Calculated properties

Calculations on TlAl2AsO6 (space group Cmcm) with r2SCAN+rVV10 yield a shear modulus μ of 40 GPa and a Young's modulus (Y) of 103 GPa.
With GGA-PBEsol, we obtain for Ba (space group Im-3m) an electron-phonon coupling constant λ of 0.272 and an electron MFP at room temperature of 9.343 nm.
With r²SCAN, we obtain for Lu2CuSi3 (space group Imm2) a volume of 17.6 Å3/atom.
Calculations on VGeSi (space group P4/nmm) with r²SCAN yield a volume of 13.5 Å3/atom.